Computed values

## orthorhombic Sc2ZnGa3 in Fmmm, #69
r2SCAN results
CIELAB lightness L*: 77
a*: 2
b*: 1
CIELAB chroma C*: 2

## orthorhombic CaYIr2Al in Imm2, #44
r2SCAN results
shear modulus μ: 46.1 GPa
Young's modulus E: 122 GPa
Poisson's ratio ν: 0.32
ρ: 8.89 g/cm3
bulk modulus B: 112 GPa
universal anisotropy index (5G_V/GR + KV/KR − 6): 0.47

## (101) monoclinic Rb6PdGe4Cl24 surface in Cm, #8
r2SCAN+rVV10 results
surface energy: 0.16 J/m^2

## α-quartz germanium dioxide
B1WC results
calculated Eg (direct): 5.340 eV
expt.: band gap 6.6 eV (hexagonal, quartz type)

## tetragonal FeVSbO6 in P4_2nm, #102
r2SCAN results
remark: without LO-TO splitting
highest Γ-point phonon frequency: 778 1/cm

## LiAlTi2V2O8 in C2221
r2SCAN+U results
maximum on-site magnetic moment: 1.96 Bohr magnetons
μ_0M_s: 0.00 T
E(lowest non-FM order) − E(FM): -143.2 meV per magnetic atom

## MnSnO3 in R3c, at 300 K
r2SCAN+U results
median free path of the heat carriers: 84 nm
v_median of heat-carrying phonons: 3.4 km/s
thermal-conductivity-weighted median phonon lifetime: 19 ps

## tetragonal V2FeNi in P4/mmm, #123
r2SCAN results
ωp: 4.93 eV
rms band velocity at the Fermi level: 3.17 ×10⁵ m/s
product of resistivity and mean free path: 7.16 ×10⁻¹⁶ Ω m²
ħω_p,min: 4.71 eV
maximum Drude plasma frequency: 5.04 eV
ρ × λ (best axis): 6.89 ×10⁻¹⁶ Ω m²

## rhombohedral MgNiO2 in R-3m, #166, temperature: 300, grain: 20
Boltzmann equation in r2SCAN+U results
remark: without scattering by spins
r2SCAN+U BTE lattice thermal conductivity κ_lat at 300 K, averaged over x, y and z: 25.79 W m-1 K-1
κ_lat along the lowest-conductivity axis (T = 300 K, BTE, r²SCAN+U): 22.66 W m-1 K-1
lattice thermal conductivity anisotropy κ_max/κ_min at 300 K (r2SCAN+U, BTE): 1.21
average lattice thermal conductivity at 300 K for a grain size of 20 nm (r2SCAN+U): 9.7 W m-1 K-1

## Co4PdNi3 in C2/m
EAM (force field) results
bulk modulus: 173 GPa

## cubic Lu2Ni21B6 in Fm-3m, #225
r2SCAN results
N(EF): 0.51 per eV per atom

## tetragonal Bi2MgO6 (magnesium bismuthate) in P4_2/mnm, #136
r2SCAN results
energy above the convex hull: 14 meV/atom
E_coh per atom: 3.98 eV per atom
ρ: 7.81 g/cm3
formation energy per atom including spin-orbit coupling: -1.282 eV per atom

## tetragonal YNi4P2 in P4_2/mnm, #136
r2SCAN results
spectral width of the indefinite-permittivity range: 0.00 eV
average interband contribution to Im(ε) in the 800–2500 nm range: 40

## tetragonal TlCeCu2F8 in I422, #97
r2SCAN+U results
E_VBM − E_VBM(opposite spin): 1.86 eV
E_CBM(opposite spin) − E_CBM: 2.39 eV

## C5H4BrNO3 in Pna21
HSE06 results
calculated bandgap: 3.30 eV

## GeNbTe6 in Pm
r2SCAN+rVV10 results
shear modulus μ: 16 GPa
Young's modulus E: 41 GPa